| crystal | space group | method | result |
|---|---|---|---|
| Sm2CoAlO6 | P21/c | r2SCAN+U | cell volume per atom 10 Å^3/atom |
| CaOs2B2 | Fdd2 | DFT-r2SCAN | crystal density 10.06 g/cm^3; formation energy with respect to competing phases 40 meV per atom; E_coh 6.45 eV/atom; electronic DOS g(E_F) 0.20 per eV per atom |
| Li2GeBr4 | P4/mmm | r2SCAN+rVV10 | cell volume per atom 24 Å^3/atom |
| Ba(BrO3)Br | Pnma | DFT-r2SCAN | cell volume per atom 21 Å^3/atom |